Simulation summary

According to PET-OMat-S (machine-learned potential), orthorhombic NiGe (space group Pnma) has a unit cell volume (8 atoms) of 109.1 Å³.

According to r²SCAN, Zr2CB (space group P4/mmm) has a unit cell volume (4 atoms) of 55.40 Å³.

According to r²SCAN, Cu3NaO2 (space group P2) has a unit cell volume (12 atoms) of 171.1 Å³ and a volume per atom of 14.26 Å³.

At the MACE-MPA-0 (machine-learned potential) level, m-HfO2 shows a unit cell volume (Z = 4) of 141.0 Å³ and a volume per atom of 11.75 Å³.

According to PET-OMat-S (machine-learned potential), NaInS (space group R-3m) has a unit cell volume (hexagonal axes, Z = 12) of 1088 Å³.

According to r2SCAN+U, Fe4P3O12 (space group Cc) has a unit cell volume of 901.4 Å³ and a number of atoms in the cell of 76.

According to r²SCAN, Al2ZrSi (space group I-4m2) has a unit cell volume (Z = 2) of 131.4 Å³.

According to SCAN+rVV10, tetragonal PdO (space group P42/mmc) has a unit cell volume (Z = 2) of 49.36 Å³ and a volume per atom of 12.34 Å³.

According to r²SCAN, Cu2Pd6Fe (space group C2/m) has a unit cell volume (Z = 2) of 251.8 Å³.

According to r²SCAN, ZnAlN (space group P3m1) has a unit cell volume (Z = 26) of 952.4 Å³ and a volume per atom of 12.21 Å³.

At the PET-OMat-S (machine-learned potential) level, ScFe4Si2 (space group P42/mnm) shows a unit cell volume of 175.6 Å³, a number of atoms in the cell of 14 and a volume per atom of 12.54 Å³.

At the PBE+D3(BJ) level, In5AlN6 (space group P-6m2) shows a unit cell volume (Z = 1) of 184.8 Å³.

According to PET-OMAD-S (machine-learned potential), fluorite-type NiSi2 has a unit cell volume of 157.0 Å³, a number of atoms in the cell of 12 and a volume per atom of 13.08 Å³.

According to GGA-PBEsol, CoRhV2Ge2 (space group Pmn21) has a unit cell volume of 159.1 Å³, a number of atoms in the cell of 12 and a volume per atom of 13.26 Å³.

According to TPSS, L11 PtPd (space group R-3m) has a unit cell volume (hexagonal axes, Z = 3) of 90.40 Å³.

According to r²SCAN, AuCsS (space group Cmcm) has a unit cell volume of 408.0 Å³, a number of atoms in the cell of 12 and a volume per atom of 34.00 Å³.